Computed values

Crystal, Symmetry, Functional, Remark, Result
K2Hg3Ge2S8, C2, r2SCAN+rVV10, -, cell volume 767.7 Å³; number of formula units Z 2
Al2AsSb, "P-4m2, no. 115", PBEsol, doubtful, cell volume (4 atoms) 103.7 Å³; volume per atom 25.92 Å³
NbSSe, P-3m1, PBE+D3(BJ), -, cell volume 119.8 Å³; number of formula units Z 2
CaY3Fe, "Pm-3m, no. 221", r2SCAN, -, cell volume (5 atoms) 157.7 Å³
Cd4ZnSeTe4, "I-4m2, no. 119", HSE06, -, cell volume 654.4 Å³; number of formula units Z 2
V5Mo, P4/mmm, HSE06, -, cell volume 80.34 Å³; number of formula units Z 1
YOsB2, "Pnma, no. 62", r2SCAN, -, cell volume (Z = 4) 199.0 Å³
Gd3Pd6Sb5, "Pmmn, no. 59", r2SCAN, -, cell volume 593.0 Å³; number of atoms in the cell 28; volume per atom 21.18 Å³
Mn23B6, Fm-3m, r2SCAN, -, cell volume 1305 Å³; number of formula units Z 4
GeSi5C6, P-4m2, GFN1-xTB (tight binding), -, cell volume 137.1 Å³; number of formula units Z 1
SiSe3, Cmcm, r2SCAN+rVV10, -, cell volume 410.9 Å³; number of atoms in the cell 16; volume per atom 25.68 Å³
CdSi, "Cmcm, no. 63", PBEsol, -, cell volume (Z = 4) 173.1 Å³
SnSi3C4, "Cm, no. 8", GFN1-xTB (tight binding), -, cell volume 187.7 Å³; number of atoms in the cell 16
Mg4CuZn, "I422, no. 97", r2SCAN, -, cell volume 222.2 Å³; number of atoms in the cell 12
Eu3FeO6, Cmc21, r2SCAN+U, -, cell volume 565.6 Å³; number of formula units Z 4; volume per atom 14.14 Å³
CaCdO2, "P3121, no. 152", HSE06, -, cell volume 194.9 Å³; number of atoms in the cell 12
GaCl2, Pnna, r2SCAN, -, cell volume (24 atoms) 666.7 Å³; volume per atom 27.78 Å³
NbMn2, P63/mmc, PBE, -, cell volume 158.0 Å³; number of atoms in the cell 12
CaPd3Se4, Pm-3n, r2SCAN, -, cell volume 342.1 Å³; number of atoms in the cell 16; volume per atom 21.38 Å³
Sc4P2Se, R-3m, r2SCAN, -, cell volume (hexagonal axes) 437.2 Å³; number of formula units Z 3; volume per atom 20.82 Å³
Sr2Cu6Sn, C2/m, PBEsol, -, cell volume (18 atoms) 323.7 Å³
HfWAu8, "Cmmm, no. 65", HSE03, -, cell volume (20 atoms) 352.3 Å³; volume per atom 17.62 Å³
PbAcN, "C2/m, no. 12", r2SCAN+rVV10, -, cell volume (12 atoms) 301.2 Å³; volume per atom 25.10 Å³
Mg2Ga2Se3S2, P-3m1, r2SCAN+rVV10, -, cell volume (9 atoms) 197.9 Å³
CoCO2Br2, "I-42d, no. 122", r2SCAN+rVV10, -, cell volume 538.3 Å³; number of atoms in the cell 24
ScRuSn, P4/nmm, r2SCAN, -, cell volume (Z = 2) 123.1 Å³; volume per atom 20.51 Å³
In5AsSb4, "I-4m2, no. 119", r2SCAN, -, cell volume 676.4 Å³; number of formula units Z 2; volume per atom 33.82 Å³
rock-salt SiC, Fm-3m, PBE, -, cell volume 66.68 Å³; number of atoms in the cell 8; volume per atom 8.334 Å³
KH4Cl5, "I41/a, no. 88", r2SCAN+rVV10, -, cell volume 934.0 Å³; number of formula units Z 4; volume per atom 23.35 Å³
LiSrF3, "Pm-3m, no. 221", r2SCAN, -, cell volume (5 atoms) 55.50 Å³
Ge3As2Te6, R3m, rev-vdW-DF2, -, cell volume (hexagonal axes) 917.7 Å³; number of atoms in the cell 33; volume per atom 27.81 Å³
In5AlAs4P2, Pmm2, PET-OMat-S (machine-learned potential), -, cell volume 328.8 Å³; number of formula units Z 1